Calculated properties

Calculations on La3NiAl2O9 (lanthanum nickel aluminum oxide) (P-3m1) with r²SCAN+U yield an electronic density of states at the Fermi level N(E_F) of 0.11 per eV per atom.
Calculations on TiFe4Al intermetallic (F-43m) with r²SCAN yield an electronic density of states at the Fermi level N(E_F) of 0.40 per eV per atom.
Calculations on AgIn2GaSn intermetallic (P4/nmm) with r²SCAN yield an electronic density of states at the Fermi level N(E_F) of 0.40 per eV per atom.
With r²SCAN, we obtain for Sc4Rh2PdIn intermetallic (R-3m) an electronic density of states at the Fermi level N(E_F) of 0.54 per eV per atom.
With r²SCAN, we obtain for Ti4Ir5Zn (P4/mmm) an electronic density of states at the Fermi level N(E_F) of 0.63 per eV per atom.
Calculations on CoPdGa2 intermetallic (P4/mmm) with r²SCAN yield an electronic density of states at the Fermi level N(E_F) of 0.31 per eV per atom.
With r²SCAN, we obtain for YCo2Zn4 intermetallic (I4/mmm) an electronic density of states at the Fermi level N(E_F) of 0.40 per eV per atom.
Calculations on NaAuGe (sodium gold germanide) (Imm2) with r²SCAN yield an electronic density of states at the Fermi level N(E_F) of 0.26 per eV per atom.
With r²SCAN, we obtain for TiCr2Co9 intermetallic (R3m) an electronic density of states at the Fermi level N(E_F) of 0.78 per eV per atom.
With r²SCAN+rVV10, we obtain for Te3Se (P4/mmm) an electronic density of states at the Fermi level N(E_F) of 0.52 per eV per atom.
With r²SCAN, we obtain for Co5Pt intermetallic (Amm2) an electronic density of states at the Fermi level N(E_F) of 0.79 per eV per atom.
Calculations on La4GeTeS2 (P2/m) with r²SCAN+rVV10 yield an electronic density of states at the Fermi level N(E_F) of 0.39 per eV per atom.
With r²SCAN+rVV10, we obtain for CdZnAsBr (R3m) an electronic density of states at the Fermi level N(E_F) of 0.015 per eV per atom.
With r²SCAN, we obtain for NdCoGe (P4/nmm) an electronic density of states at the Fermi level N(E_F) of 0.37 per eV per atom.
Calculations on Hf2TaInC2 (P63/mmc) with r²SCAN yield an electronic density of states at the Fermi level N(E_F) of 0.23 per eV per atom.
With r²SCAN, we obtain for ScMgIr2 intermetallic (Fm-3m) an electronic density of states at the Fermi level N(E_F) of 0.40 per eV per atom.
Calculations on Ti4InN (titanium indium nitride) (Cmcm) with r²SCAN yield an electronic density of states at the Fermi level N(E_F) of 0.60 per eV per atom.
Calculations on Au5GaBi intermetallic (P4/mmm) with r²SCAN yield an electronic density of states at the Fermi level N(E_F) of 0.35 per eV per atom.
Calculations on CeAsSe (Pnma) with r²SCAN yield an electronic density of states at the Fermi level N(E_F) of 0.29 per eV per atom.
With r²SCAN, we obtain for La6Sn3O2 (I4/mmm) an electronic density of states at the Fermi level N(E_F) of 0.49 per eV per atom.
With r²SCAN, we obtain for La6Rh2Sn (C2/m) an electronic density of states at the Fermi level N(E_F) of 0.84 per eV per atom.
Calculations on Ti2PdAl8 intermetallic (P4/mmm) with r²SCAN yield an electronic density of states at the Fermi level N(E_F) of 0.52 per eV per atom.
Calculations on SrCu5In2 (Immm) with r²SCAN yield an electronic density of states at the Fermi level N(E_F) of 0.34 per eV per atom.
Calculations on Sr2Ca3Pd2 intermetallic (C2/m) with r²SCAN yield an electronic density of states at the Fermi level N(E_F) of 0.43 per eV per atom.